First-principles data

At the PBEsol level, C<sub>14</sub>H<sub>18</sub>Br<sub>2</sub>I<sub>2</sub>N<sub>2</sub> (space group P-1, no. 2) shows a cell volume V (38 atoms) of 494.0 Å³.

At the PET-OMAD-S (machine-learned potential) level, Al<sub>5</sub>BNP<sub>3</sub>As<sub>2</sub> (space group Pm, no. 6) shows a cell volume V (12 atoms) of 210.4 Å³ and a volume per atom of 17.53 Å³.

At the r2SCAN level, BaAl<sub>2</sub>Te<sub>2</sub>Se<sub>2</sub> (space group Pnc2, no. 30) shows a cell volume V of 458.1 Å³ and a number of atoms in the cell of 14.

According to r2SCAN, PdHg (space group P213) has a cell volume V (8 atoms) of 145.2 Å³ and a volume per atom of 18.15 Å³.

According to r2SCAN, K<sub>2</sub>PtH<sub>2</sub>F<sub>2</sub> (space group I4/mmm, no. 139) has a cell volume V (14 atoms) of 196.7 Å³.

At the r2SCAN level, Ag<sub>9</sub>Cu (space group P4/m, no. 83) shows a cell volume V of 167.5 Å³ and a number of atoms in the cell of 10.

According to r2SCAN, RbHg<sub>2</sub> (space group Fd-3m, no. 227) has a cell volume V (24 atoms) of 781.9 Å³ and a volume per atom of 32.58 Å³.

According to MACE-MPA-0 (machine-learned potential), GdAgOSe (space group P4/nmm, no. 129) has a cell volume V of 151.2 Å³ and a number of formula units Z of 2.